Formula & Space group & Functional & Result \\
\hline
orthorhombic La$_5$RuTl$_2$ & Pbam, #55 & r2SCAN+DMFT at 600 K with a fixed double counting, paramagnetic & DMFT bandgap E$_g$ in the PM phase 0.0 eV; DMFT mass enhancement 1.00; γ$_{DMFT}$ per f.u. 15.8 mJ/(mol K²); largest DMFT instantaneous on-site magnetic moment (z component) 1.45 μB; largest screened local moment along one axis from paramagnetic DMFT 0.00 μB \\
cubic YTiCo$_4$ & F$\bar{4}$3m, #216 & r2SCAN+SOC & orbital moment of Y for a-axis magnetisation -0.009 μB; orbital moment of Ti for a-axis magnetisation -0.032 μB; orbital moment of Co for a-axis magnetisation 0.075 μB \\